LiCr2O4 (P21/c) / r2SCAN meta-GGA / net magnetic moment per formula unit 5.00 μB
In6PbTe2 (I4mm) / r2SCAN meta-GGA / net magnetic moment per formula unit 0.00 μB
Pr2Ir3Al (P63/mmc) / DFT (PBEsol) (remark: 4f moments left out) / net magnetic moment per formula unit 0.00 μB
ScTi5 (C2/c) / r2SCAN meta-GGA / net magnetic moment per formula unit 0.00 μB
YMn2IrPd2 (Pmmm) / r2SCAN meta-GGA / net magnetic moment per formula unit 0.22 μB
NaAuO2 (C2/m) / r2SCAN meta-GGA / net magnetic moment per formula unit 0.00 μB
TiVO3 (R3c) / DFT (PBEsol) (remark: other calculations of this phase find no net moment) / net magnetic moment per formula unit 1.36 μB
Ag18RuN6Se5O18 (P3) / r2SCAN meta-GGA / net magnetic moment per formula unit 0.00 μB
CuPdCl6 (C2/m) / r²SCAN+rVV10 / net magnetic moment per formula unit 0.00 μB
Fe3Co (P2/m) / DFT (PBEsol) / net magnetic moment per formula unit 9.15 μB
Hg3Mn3Se2Te4 (P3m1) / HSE06 hybrid DFT (remark: another spin order may be lower) / net magnetic moment per formula unit 14.97 μB
Cu2Ru3O8 (C2/m) / PBEsol+SOC (remark: other calculations of this phase find no net moment) / net magnetic moment per formula unit 1.59 μB
CaGa2SiO6 (P-1) / r2SCAN meta-GGA / net magnetic moment per formula unit 0.00 μB
Tl4MnF7 (I-4m2) / r2SCAN meta-GGA / net magnetic moment per formula unit 0.00 μB
NbP3O10 (P21) / r2SCAN meta-GGA / net magnetic moment per formula unit 0.00 μB
MnRu5Ga4 (P4/mmm) / r2SCAN meta-GGA (remark: other calculations of this phase find no net moment) / net magnetic moment per formula unit 1.81 μB